Simulation summary

Task: estimate the PBEsol+DMFT result for Ti₄Ge₃O (No. 65).
Answer: electronic heat capacity coefficient γ 18.136 mJ/(mol K²)

Q: What does PBEsol+DMFT give for TiPtZn (P4/nmm)?
A: The electronic heat capacity coefficient γ is 4.746 mJ/(mol K²).

Q: What does PBEsol+DMFT give for MoIr₂Al (No. 123)?
A: The electronic heat capacity coefficient γ is 2.996 mJ/(mol K²).

Task: estimate the PBEsol+DMFT result for MgRh₅ (No. 189).
Answer: electronic heat capacity coefficient γ 15.780 mJ/(mol K²)

Q: What does PBEsol+DMFT give for SrRhGa (100) (No. 129) (8.7 Å film)?
A: The electronic heat capacity coefficient γ is 3.732 mJ/(mol K²).

Task: estimate the PBEsol+DMFT result for TiFe2Al (P4/mmm) (-1.5% biaxial strain in the (100) plane).
Answer: electronic heat capacity coefficient γ 15.860 mJ/(mol K²)

Task: estimate the PBEsol+DMFT result for a (110) film of V₂Ga (about 11 Å thick).
Answer: electronic heat capacity coefficient γ 20.625 mJ/(mol K²)

Q: What does PBEsol+DMFT give for TaCo₂B₂ (No. 69)?
A: The electronic heat capacity coefficient γ is 7.510 mJ/(mol K²).

Task: estimate the PBEsol+DMFT result for Sr₂NbO₄ (No. 139).
Answer: electronic heat capacity coefficient γ 12.495 mJ/(mol K²)

Q: What does PBEsol+DMFT give for HfNi₂As₂ (11-20) (No. 164) (7.9 Å film)?
A: The electronic heat capacity coefficient γ is 9.475 mJ/(mol K²).

Task: estimate the PBEsol+DMFT result for a (010) film of Ta₅Sn (about 14 Å thick ({110} on the underlying cubic axes), with Nb for the outermost Ta).
Answer: electronic heat capacity coefficient γ 16.680 mJ/(mol K²)

Q: What does PBEsol+DMFT give for alpha-Sr2VO4 (I4/mmm)?
A: The electronic heat capacity coefficient γ is 34.307 mJ/(mol K²).

Task: estimate the PBEsol+DMFT result for NbCr₃C₄ (No. 221).
Answer: electronic heat capacity coefficient γ 39.296 mJ/(mol K²)

Q: What does PBEsol+DMFT give for Co₂Ag₂Cu (No. 107)?
A: The electronic heat capacity coefficient γ is 99.55 mJ/(mol K²).

Q: What does PBEsol+DMFT give for CrFeGe₂ (No. 225)?
A: The electronic heat capacity coefficient γ is 38.636 mJ/(mol K²).

Q: What does PBEsol+DMFT give for Ru₂PtNiAl₄ (No. 99)?
A: The electronic heat capacity coefficient γ is 7.216 mJ/(mol K²).